AgGa2AsSeS (space group C2221) by r2SCAN → cell volume (Z = 4) 556.3 Å³
AuCd₂GaTe₄ (space group I-42m, tetragonal) by r2SCAN+rVV10 → cell volume (16 atoms) 511.4 Å³
FeMn₂Ni₂Pt (space group P4mm, tetragonal) by PBEsol → cell volume (Z = 1) 73.97 Å³, volume per atom 12.33 Å³
N₄Nb₂TaTi (space group R3m, rhombohedral) by PBE → cell volume (hexagonal axes) 252.3 Å³, number of atoms in the cell 24
Ta3VPt12 (space group Fmm2) by r2SCAN → cell volume (64 atoms) 986.3 Å³
hexagonal Laves phase Fe₂Sc (space group P6₃/mmc, hexagonal) by rVV10 → cell volume 168.5 Å³, number of atoms in the cell 12
AlGaIn₃N₅ (space group R3m, rhombohedral) by PET-MAD-S 1.6 (machine-learned potential) → cell volume (hexagonal axes) 409.8 Å³, number of formula units Z 3
Ga2Se3S2 (space group Cm) by rVV10 → cell volume (Z = 2) 339.9 Å³, volume per atom 24.28 Å³
AgBr₆LiTc (space group P-31c, trigonal) by r2SCAN+rVV10 → cell volume (18 atoms) 461.5 Å³
ReTcTi (space group P-3m1, trigonal) by r2SCAN → cell volume (6 atoms) 88.38 Å³
Si₄Ti₃Zr (space group Cc, monoclinic) by PET-MAD-S 1.6 (machine-learned potential) → cell volume 498.8 Å³, number of formula units Z 4
As₂BIn (space group P-4m2, tetragonal) by PET-OMAD-S (machine-learned potential) → cell volume (4 atoms) 80.46 Å³
Fe₂Ge₂NSr₂ (space group C2/m, monoclinic) by r2SCAN → cell volume 274.0 Å³, number of atoms in the cell 14
ordered Ba₀.₂₅Sr₀.₇₅O (space group Amm2, orthorhombic) by HSE06 (remark: doubtful: two programs disagree under PBEsol) → cell volume 380.3 Å³, number of atoms in the cell 16, volume per atom 23.77 Å³
As₂Ga₂In₃P₃ (space group Imm2, orthorhombic) by PBE → cell volume 506.0 Å³, number of formula units Z 2
H₂NY₂ (space group P-3m1, trigonal) by r2SCAN+D4 → cell volume 62.85 Å³, number of atoms in the cell 5
Sb₃Sc₄Se (space group Pm-3m, cubic) by PBEsol → cell volume 187.3 Å³, number of atoms in the cell 8
Cu₂Ge₂Ho (space group I4/mmm, tetragonal) by r2SCAN → cell volume 164.7 Å³, number of formula units Z 2, volume per atom 16.47 Å³
In₂S₈Zn₅ (space group I-4m2, tetragonal) by HSE06 → cell volume (Z = 2) 657.8 Å³
Y3RhPd2In2Sn (space group Amm2) by r2SCAN → cell volume 387.2 Å³, number of formula units Z 2
As₂Si₄W₃ (space group I4/mmm, tetragonal) by r2SCAN+rVV10 → cell volume 274.9 Å³, number of atoms in the cell 18
Ga₂InP₃ (space group I-4m2, tetragonal) by r2SCAN → cell volume (Z = 2) 263.7 Å³
AlNbO4 (space group P2/c) by BLYP → cell volume (12 atoms) 127.9 Å³
Cu₂MoSe₄ (space group P-42m, tetragonal) by r2SCAN+rVV10 → cell volume 166.2 Å³, number of formula units Z 1